Calculated properties

r2SCAN+rVV10 gives RuSn₆Bi₂ (space group P6̄2m, #189) a λ at the reflectance dip of 500 nm and a reflectivity at the dip wavelength of 64 %.

r2SCAN+rVV10 gives La₄ZnSe₃ (space group I4/mmm, #139) a λ at the reflectance dip of 440 nm and a reflectivity at the dip wavelength of 19 %.

DFT (r2SCAN) gives BaRuIn₃ (space group Pm3̄m, #221) a λ at the reflectance dip of 450 nm and a reflectivity at the dip wavelength of 43 %.

DFT (r2SCAN) predicts that BaInGa (space group P4/nmm, #129) has a λ at the reflectance dip of 410 nm and a reflectivity at the dip wavelength of 57 %.

DFT (r2SCAN) gives ScTaSbO₆ (space group P4₂nm, #102) a λ at the reflectance dip of 440 nm and a reflectivity at the dip wavelength of 10 %.

DFT (r2SCAN) gives MgPd₃ (space group I4/mmm, #139) a λ at the reflectance dip of 700 nm and a reflectivity at the dip wavelength of 55 %.

r2SCAN+rVV10 gives YSn₂Te₄ (space group Cmcm, #63) a λ at the reflectance dip of 510 nm and a reflectivity at the dip wavelength of 45 %.

DFT (r2SCAN) predicts that YMgPdCu (space group F-43m) has a λ at the reflectance dip of 440 nm and a reflectivity at the dip wavelength of 25 %.

DFT (r2SCAN) gives ErSi (erbium monosilicide) (space group Cmcm, #63) a λ at the reflectance dip of 670 nm and a reflectivity at the dip wavelength of 39 %.

DFT (r2SCAN) predicts that LiNbPt₆ (space group P4/mmm, #123) has a λ at the reflectance dip of 660 nm and a reflectivity at the dip wavelength of 59 %.

DFT (r2SCAN) gives Y2Ga3 (space group Fdd2) a λ at the reflectance dip of 400 nm and a reflectivity at the dip wavelength of 46 %.

DFT (r2SCAN) predicts that Y₂Sc₃S₆ (space group C2/m, #12) has a λ at the reflectance dip of 520 nm and a reflectivity at the dip wavelength of 6 %.

DFT (r2SCAN) gives Sc₂HfGa₉ (space group P4/mmm, #123) a λ at the reflectance dip of 740 nm and a reflectivity at the dip wavelength of 62 %.

DFT (r2SCAN) gives CaCuAu (space group C2/m, #12) a λ at the reflectance dip of 740 nm and a reflectivity at the dip wavelength of 51 %.

DFT (r2SCAN) predicts that Ta₂CAs (space group R3m, #160) has a λ at the reflectance dip of 640 nm and a reflectivity at the dip wavelength of 44 %.

DFT (r2SCAN) predicts that ZrRhGe (space group P6̄2m, #189) has a λ at the reflectance dip of 610 nm and a reflectivity at the dip wavelength of 46 %.